Simulation summary

- orthorhombic copper(II) niobate: DFT (r2SCAN) field gradient Vzz (Cu) -15.8 ×10²¹ V/m², field gradient's asymmetry (Cu) 0.03, quadrupole coupling size (Cu) 84.2 MHz, highest NQR line (Cu) 42.1 MHz, field gradient Vzz (Nb) 3.95 ×10²¹ V/m², field gradient's asymmetry (Nb) 0.29
- Mg4AuIn2 [I4/mmm]: DFT (r2SCAN) field gradient Vzz (Mg) 1.22 ×10²¹ V/m², field gradient's asymmetry (Mg) 0.92, quadrupole coupling size (Mg) 5.88 MHz, highest NQR line (Mg) 1.58 MHz, field gradient Vzz (In) -4.62 ×10²¹ V/m², field gradient's asymmetry (In) 0.00
- NiCoFeO<sub>4</sub> [Imma]: r²SCAN+U field gradient Vzz (Ni) 2.00 ×10²¹ V/m², field gradient's asymmetry (Ni) 0.12, quadrupole coupling size (Ni) 7.82 MHz, highest NQR line (Ni) 3.92 MHz, field gradient Vzz (Co) -2.94 ×10²¹ V/m², field gradient's asymmetry (Co) 0.09
- lithium iron orthosilicate [P2<sub>1</sub>/c]: r²SCAN+U field gradient Vzz (Fe) 11.8 ×10²¹ V/m², field gradient's asymmetry (Fe) 0.98, field gradient Vzz (Si) -0.28 ×10²¹ V/m², field gradient's asymmetry (Si) 0.81
- Ca<sub>6</sub>AlCr<sub>3</sub>Si<sub>6</sub>O<sub>24</sub> [C2/c]: r²SCAN+U field gradient Vzz (Al) 0.88 ×10²¹ V/m², field gradient's asymmetry (Al) 0.20, quadrupole coupling size (Al) 3.12 MHz, highest NQR line (Al) 0.928 MHz
- KHoS<sub>2</sub> [R-3m]: r²SCAN+rVV10 field gradient Vzz (K) -1.95 ×10²¹ V/m², field gradient's asymmetry (K) 0.00, quadrupole coupling size (K) 2.85 MHz, highest NQR line (K) 1.42 MHz
- CsK<sub>2</sub>V<sub>3</sub>F<sub>12</sub> [P-1]: r²SCAN+U field gradient Vzz (Cs) 10.3 ×10²¹ V/m², field gradient's asymmetry (Cs) 0.84, quadrupole coupling size (Cs) 0.854 MHz, highest NQR line (Cs) 0.169 MHz, field gradient Vzz (K) -0.86 ×10²¹ V/m², field gradient's asymmetry (K) 0.61
- InTeBr [P2<sub>1</sub>/c]: r²SCAN+rVV10 field gradient Vzz (Br) 31.6 ×10²¹ V/m², field gradient's asymmetry (Br) 0.02, quadrupole coupling size (Br) 236 MHz, highest NQR line (Br) 118 MHz
- RbLi2PbF5 [P4/mmm]: DFT (r2SCAN) field gradient Vzz (Rb) 3.56 ×10²¹ V/m², field gradient's asymmetry (Rb) 0.00, quadrupole coupling size (Rb) 11.5 MHz, highest NQR line (Rb) 5.75 MHz, field gradient Vzz (Li) 0.00 ×10²¹ V/m², field gradient Vzz (Pb) -3.65 ×10²¹ V/m²
- Na<sub>2</sub>In<sub>2</sub>Te<sub>3</sub>Se [C2]: r²SCAN+rVV10 field gradient Vzz (Na) 0.90 ×10²¹ V/m², field gradient's asymmetry (Na) 0.50, quadrupole coupling size (Na) 2.27 MHz, highest NQR line (Na) 1.18 MHz, field gradient Vzz (In) 5.04 ×10²¹ V/m², field gradient's asymmetry (In) 0.08
- Cu2WS4 [P-42m]: r²SCAN+rVV10 field gradient Vzz (S) 3.75 ×10²¹ V/m², field gradient's asymmetry (S) 0.72, quadrupole coupling size (S) 6.30 MHz, highest NQR line (S) 3.41 MHz
- Y2Sn [Pnma]: DFT (r2SCAN) field gradient Vzz (Sn) 10.6 ×10²¹ V/m², field gradient's asymmetry (Sn) 0.53
- Y<sub>2</sub>Fe<sub>17</sub>N<sub>3</sub> [P6<sub>3</sub>/mmc]: DFT (r2SCAN) field gradient Vzz (N) -1.73 ×10²¹ V/m², field gradient's asymmetry (N) 0.09, quadrupole coupling size (N) 0.857 MHz, highest NQR line (N) 0.661 MHz
- Fe<sub>2</sub>Co<sub>5</sub>Si [Pbam]: DFT (r2SCAN) field gradient Vzz (Fe) -2.09 ×10²¹ V/m², field gradient's asymmetry (Fe) 0.34, field gradient Vzz (Si) -1.02 ×10²¹ V/m², field gradient's asymmetry (Si) 0.48
- Pd<sub>8</sub>Sn<sub>2</sub>Te [I4/mmm]: DFT (r2SCAN) field gradient Vzz (Sn) -3.19 ×10²¹ V/m², field gradient's asymmetry (Sn) 0.00
- CsEuCr<sub>2</sub>O<sub>8</sub> [P-3m1]: DFT (r2SCAN) field gradient Vzz (Cs) -3.17 ×10²¹ V/m², field gradient's asymmetry (Cs) 0.00, quadrupole coupling size (Cs) 0.263 MHz, highest NQR line (Cs) 0.056 MHz, field gradient Vzz (Cr) -0.30 ×10²¹ V/m², field gradient's asymmetry (Cr) 0.00